According to r2SCAN meta-GGA, SrYIn₄ (I4̄m2, no. 119) has a volume of the conventional unit cell of 355.1 Å³ and a number of formula units Z of 2. According to GGA-PBEsol, Zr5Mo2 (I4/mmm) has a cell volume V (14 atoms) of 277.0 Å³. At the MS-PBEl level, HfRu₂P₂ (I4/mmm, no. 139) shows a conventional cell volume of 143.8 Å³ and a number of formula units Z of 2. At the rev-vdW-DF2 level, CsCuC2 (P4/mmm) shows a unit-cell volume of 113.0 Å³ and a number of atoms in the cell of 4. According to r2SCAN meta-GGA, CoOsIr (Ama2, no. 40) has a conventional cell volume (Z = 4) of 156.0 Å³. According to r2SCAN meta-GGA, MgGaAlS₃Se (P1, no. 1) has a volume of the conventional unit cell of 160.5 Å³ and a number of formula units Z of 1. At the r2SCAN meta-GGA level, Sc₂NiIn₈ (P4/mmm, no. 123) shows a volume of the unit cell (11 atoms) of 238.5 Å³. According to MACE-MPA-0+D3(BJ) (machine-learned potential), Zn₃Cd₂HgS₆ (Pm, no. 6) has a volume of the unit cell of 267.7 Å³ and a number of atoms in the cell of 12. According to r²SCAN+rVV10, rock-salt SnTe (Fm-3m) has a unit cell volume of 253.5 Å³ and a number of formula units Z of 4. According to MACE-MPA-0 (machine-learned potential), HfWO₅ (I4mm, no. 107) has a unit-cell volume (14 atoms) of 279.5 Å³. According to r2SCAN meta-GGA, WCoNi (C2, no. 5) has a unit cell volume (Z = 2) of 72.06 Å³. According to GGA-PBE, CdHgZnS₃ (Cm, no. 8) has a volume of the unit cell (12 atoms) of 290.6 Å³ and a volume per atom of 24.22 Å³. According to r2SCAN meta-GGA, FeS (P321, no. 150) has a volume of the unit cell (12 atoms) of 179.9 Å³ and a volume per atom of 14.99 Å³. According to r2SCAN meta-GGA, Yb₂C (P3̄m1, no. 164) has a unit-cell volume of 69.63 Å³, a number of atoms in the cell of 3 and a volume per atom of 23.21 Å³. At the PET-OMAD-S (machine-learned potential) level, SrZn₂Sb₂ (P3̄m1, no. 164) shows a volume of the conventional unit cell (Z = 1) of 131.7 Å³ and a volume per atom of 26.33 Å³. According to r2SCAN meta-GGA, Pb2SnZrO6 (Fm-3m) has a volume of the conventional unit cell (Z = 4) of 557.8 Å³. According to r2SCAN meta-GGA, Sc₃Si (Pm3̄m, no. 221) has a cell volume of 81.40 Å³ and a number of atoms in the cell of 4. According to r2SCAN meta-GGA, Na3GaV2O4 (R-3m) has a unit cell volume (hexagonal axes) of 372.0 Å³, a number of atoms in the cell of 30 and a volume per atom of 12.40 Å³. At the r²SCAN+rVV10 level, Ca₅Ga₂Bi₆ (Pbam, no. 55) shows a cell volume V (26 atoms) of 787.0 Å³. According to r2SCAN meta-GGA, BaLa₃O₃ (Pm3̄m, no. 221) has a unit-cell volume of 147.1 Å³ and a number of atoms in the cell of 7. According to r2SCAN meta-GGA, Ho₅Ni₂Sb (I4/mcm, no. 140) has a cell volume V of 754.6 Å³, a number of atoms in the cell of 32 and a volume per atom of 23.58 Å³. According to HSE12s, SnNi₂S₃ (P3̄m1, no. 164) (remark: doubtful: it relaxed to a cell whose proportions differ from the given one's by over 8%) has a unit cell volume of 242.5 Å³ and a number of atoms in the cell of 12. At the GGA-PBE level, Ho₅Mn₃Co₁₈B₄ (P6/mmm, no. 191) shows a unit cell volume of 378.0 Å³ and a number of atoms in the cell of 30. According to r2SCAN meta-GGA, BaRhSi (Pnma, no. 62) has a volume of the unit cell (12 atoms) of 324.0 Å³ and a volume per atom of 27.00 Å³. At the MACE-MPA-0 (machine-learned potential) level, LaY₃Ta₂Nb₂O₁₆ (C2, no. 5) shows a unit-cell volume of 628.9 Å³ and a number of atoms in the cell of 48. According to rev-vdW-DF2, HfSnPt₂Te₈ (C2/m, no. 12) has a unit cell volume (Z = 2) of 672.8 Å³. According to GGA-PBE, Y₂Sc₃N₅ (Immm, no. 71) has a volume of the unit cell (20 atoms) of 258.3 Å³ and a volume per atom of 12.91 Å³. According to GGA-PBEsol, Ga₃P₂As (Imm2, no. 44) has a cell volume V of 250.7 Å³ and a number of atoms in the cell of 12. According to HSE06 hybrid DFT, MgRu2ZnGa2 (P-3m1) has a volume of the conventional unit cell of 85.75 Å³ and a number of atoms in the cell of 6. According to GGA-PBEsol, Cs₂PbGeI₆ (Fm3̄m, no. 225) has a unit cell volume of 1763 Å³, a number of atoms in the cell of 40 and a volume per atom of 44.08 Å³. At the HISS+SOC level, ordered InP₀.₅Sb₀.₅ (R3m, no. 160) shows a unit cell volume (hexagonal axes) of 709.2 Å³ and a number of atoms in the cell of 24. According to DFT-LDA, AlB₂N₂Sb (Cm, no. 8) has a volume of the conventional unit cell (Z = 2) of 181.7 Å³.